Calculated properties

cubic Fr2NaLuCl6 (space group Fm-3m)
functional: r²SCAN + spin-orbit coupling
energy separation of the spin-split valence bands: 0.00 meV
valence-band spin-splitting constant: 0.00 eV Å
conduction-band spin splitting Δc: 0.00 meV
linear spin-splitting coefficient of the conduction band: 0.00 eV Å

Mn2Rh3Ge, (010) slab, ~13 Å thick, indexed on the ordered crystal's axes, outermost Mn replaced by Fe
functional: HSEsol
electron work function: 4.76 eV

orthorhombic Be2GeSiN4 (space group Pmn21)
functional: r2SCAN
net magnetic moment μ: 0.00 μ_B/atom

orthorhombic yttrium nickelate (YNiO3) (space group Pnma), (121) face
functional: r2SCAN
electron work function: 5.91 eV

orthorhombic Hg2BeTe3 (space group Cmc21), Hg monovacancy (VHg), growth conditions most conducive to defect formation
functional: r²SCAN+rVV10 with HSE06 band edges
ΔHf (EF = E_VBM + Eg/2): 0.38 eV

cubic Zr6Cu16Al7 (space group Fm-3m)
functional: r2SCAN
average Bader volume of Zr: 16.1 Å^3
average Bader volume of Cu: 16.5 Å^3
average Bader volume of Al: 8.3 Å^3

monoclinic FeCoPd4 (space group C2/m)
functional: r2SCAN
net magnetic moment μ: 1.09 μ_B/atom

orthorhombic Tl2PdClBr3 (space group Amm2), (010) face, 20.2 Å slab
functional: r2SCAN
surface electron affinity (EA): 4.16 eV

tetragonal MgZr2Rh3 (space group P4/mmm)
functional: r2SCAN
real relative permittivity (n² − k²) at 633 nm: -0.32
optical dielectric constant (imaginary part, 633 nm): 15

amorphous Y2O3, interstitial Al
functional: HSE06
remark: this method missed its lab check; a learned potential made the glass
site-to-site standard deviation of the vertical transition level (+2 → +3) relative to the valence band maximum: 0.50 eV
site-to-site standard deviation of the vertical transition level (+1 → +2) relative to the valence band maximum: 0.16 eV

α-PbO2-type germanium dioxide (space group Pbcn), vanadium replacing Ge, sublattice concentration 1/8
functional: HSE06
remark: doubtful
calculated maximum gap around the Fermi energy: 2.823 eV
measured: undoped GeO2 (rutile, P42/mnm): band gap = 4.68 eV

Ba2AgAu (space group Amm2)
functional: r2SCAN
imaginary part of the interband dielectric function at 0.5 eV: 27
imaginary part of the interband dielectric function at 0.75 eV: 23
imaginary part of the interband dielectric function at 1 eV: 20
imaginary part of the interband dielectric function at 1.25 eV: 22
imaginary part of the interband dielectric function at 1.5 eV: 14
imaginary part of the interband dielectric function at 2 eV: 7.3

monoclinic C8H4MnO4 (space group P2/c)
functional: r²SCAN+rVV10
exfoliation energy normalised by in-plane area: 10.0 meV Å⁻²
energy of exfoliation: 8 meV atom⁻¹
monolayer ionization energy: 3.90 eV
single-layer electron affinity: 1.97 eV
layer thickness between outermost atomic planes: 13.11 Å

monoclinic GdRuO4 (space group C2/c)
functional: r2SCAN
net magnetic moment μ: 0.00 μ_B/atom

Ru2CoAl3 (space group P4/mmm)
functional: HSE06
remark: without LO-TO splitting
highest phonon wavenumber at q = 0 (without LO–TO splitting): 408 cm⁻¹

tetragonal V3As2 (space group P4/m), -4.5% biaxial strain parallel to (110)
functional: TM
calculated bandgap energy: 0.00 eV

hexagonal Ti4ZnAlO2 (space group P-6m2)
functional: r2SCAN
Ti 3d partial density of states at the Fermi level per eV per Ti atom: 0.63
Zn 3d partial density of states at the Fermi level per eV per Zn atom: 0.015
Al 3p partial density of states at the Fermi level per eV per Al atom: 0.044
O 2p partial density of states at the Fermi level per eV per O atom: 0.062

tetragonal Sr5SSe4 (space group I4/mmm)
functional: HSE06
calculated bandgap energy: 3.12 eV

monoclinic PtNiGeSi (space group Pm)
functional: r2SCAN
volume: 14.2 A^3/atom

fcc Pt(111)/monoclinic HfS3(001) junction
functional: r²SCAN+rVV10
remark: this method failed a lab check: work of separation
work of separation W_sep: 1.08 J m-2

tetragonal Fe4CoSiB2 (space group I4/mcm)
functional: r2SCAN
optical dielectric constant (imaginary part, 633 nm): 18

Y3WO7 (space group Cmcm)
functional: r²SCAN+U
width of the fully spin-polarized energy window below the VBM: 1.59 eV
energy separation between the spin-up and spin-down conduction band minima: 0.44 eV

monoclinic Ba11Cd8Bi14 (space group C2/m)
functional: r²SCAN+rVV10
Ba 5d partial density of states at the Fermi level per eV per Ba atom: 0.076
Cd 4d partial density of states at the Fermi level per eV per Cd atom: 0.003
Bi 6s partial density of states at the Fermi level per eV per Bi atom: 0.008
Bi 6p partial density of states at the Fermi level per eV per Bi atom: 0.18

Co2VAl (space group Fm-3m)
functional: r2SCAN
width of the hyperbolic energy window: 0.00 eV
chroma: 5
perceptual lightness L*: 85
a*: -5
yellowness (b*): -1
smallest eigenvalue of the plasma frequency tensor: 2.75 eV

rhombohedral La3Co7Zn2 (space group R-3m)
functional: r2SCAN
net magnetic moment μ: 0.00 μ_B/atom

tetragonal Cs2CdSnTe4 (space group I-42m)
functional: r²SCAN+rVV10
net magnetic moment μ: 0.00 μ_B/atom

monoclinic La2B5 (space group P21/c)
functional: r2SCAN
(ρλ)_max (worst transport axis): 41.1 ×10⁻¹⁶ Ω m²
transport spin polarisation: 11 %

Ti2CGe MAX phase (space group P63/mmc)
functional: r2SCAN
basal-plane resistivity due to electron-phonon scattering at 300 K: 17.04 micro-ohm cm
phonon-limited resistivity along the c axis at 300 K: 22.67 micro-ohm cm
total EPC strength λ: 0.362
electron MFP at 300 K: 7.397 nm
measured: resistivity = 30 μΩ cm (211 MAX phase, 300 K)

cubic Be5Pd (space group F-43m)
functional: r2SCAN
density of electronic states g(E) within roughly 0.2 eV on either side of the Fermi level: 0.141 states/eV per atom
free-carrier plasma energy averaged over all directions: 3.247 eV
(ρλ)_avg over directions: 24.61 10⁻¹⁶ Ω m²

tetragonal Cd4SSeTe2 (space group I-42m)
functional: r2SCAN
crystallographic density Dx: 5.469 g cm⁻³
mean distance to the closest neighbouring atom: 2.652 Å
lattice constant a: 6.295 Å
unit cell dimension c: 12.51 Å
avg. NN distance at the Cd site (4 neighbors): 2.723 Å

tetragonal V4Pd5 (space group I4/mmm)
functional: r2SCAN
(ρλ)_max (worst transport axis): 32.5 ×10⁻¹⁶ Ω m²

monoclinic TiNbAl6 (space group C2/m)
functional: PBEsol+SOC
density of electronic states g(E) within roughly 0.2 eV on either side of the Fermi level: 0.335 states/eV per atom